r2SCAN+rVV10 gives MnVSe3 in P2_1/m, No. 11 (under biaxial strain of +0.75% in the (001) plane) a longest Mn–neighbour distance in the first coordination sphere of 2.594 angstrom and a strain perpendicular to the (001) plane of -0.363 %.